Calculated properties

## ordered Sc1.5In0.5BN3 in Amm2
GGA-PBEsol results
unit cell volume: 250.4 Å³
number of atoms in the cell: 24

## MgZr3C in Pm-3m
MS-PBEl results
unit cell volume (Z = 1): 97.32 Å³

## CdSnO3 in Cm
MACE-MPA-0 (machine-learned potential) results
unit cell volume: 259.9 Å³
number of atoms in the cell: 20

## Zn2AsI in P3m1
DFT-LDA results
unit cell volume: 104.3 Å³
number of atoms in the cell: 4
volume per atom: 26.07 Å³

## tetragonal BiOI in P4/nmm
DFT-LDA results
unit cell volume: 142.6 Å³
number of atoms in the cell: 6

## Mo4AlC2As in P-6m2
GGA-PBEsol results
unit cell volume: 104.9 Å³
number of atoms in the cell: 8

## rhombohedral CdUO4
r²SCAN results
unit cell volume (hexagonal axes): 226.4 Å³
number of atoms in the cell: 18

## Mn3Sn in P63/mmc
vdW-DF-cx results
unit cell volume: 109.5 Å³
number of atoms in the cell: 8

## Rb2LiGaF6 in Fm-3m
PET-OMat-S (machine-learned potential) results
unit cell volume (40 atoms): 576.5 Å³

## orthorhombic GeS in Pnma
DFT-LDA results
unit cell volume (8 atoms): 152.8 Å³

## Mg3HgS4 in P-43m
GGA-PBEsol results
unit cell volume: 185.5 Å³
number of atoms in the cell: 8
volume per atom: 23.18 Å³

## W26C27 in Amm2
r²SCAN results
unit cell volume (Z = 2): 1119 Å³